Simulation summary

## Cs₆F₇O₁₁SbTe₅ (P-1, No. 2)
derived from HSE06, and from the study of self-trapping (r²SCAN+rVV10, with the carrier's self-interaction removed), with any spin-orbit correction results
computed E_g (incl. any SOC shift) − STH level depth: 1.70 eV

## CdZn(NH2)F3 (Cmc21)
derived from HSE06, and from the study of self-trapping (r²SCAN, with the carrier's self-interaction removed), with any spin-orbit correction results
computed E_g (incl. any SOC shift) − STH level depth: 1.87 eV

## Bi₅KNb₄O₁₈ (Cm, No. 8)
derived from HSE06, and from the study of self-trapping (r²SCAN, with the carrier's self-interaction removed), with any spin-orbit correction results
computed E_g (incl. any SOC shift) − STH level depth: 2.62 eV

## AgAlF₄H₃N (P2₁, No. 4)
derived from HSE06, and from the study of self-trapping (r²SCAN+rVV10, with the carrier's self-interaction removed), with any spin-orbit correction results
computed E_g (incl. any SOC shift) − STH level depth: 2.66 eV

## C₄LiNa₃O₈ (P1, No. 1)
derived from HSE06, and from the study of self-trapping (r²SCAN+rVV10, with the carrier's self-interaction removed), with any spin-orbit correction results
computed E_g (incl. any SOC shift) − STH level depth: 1.71 eV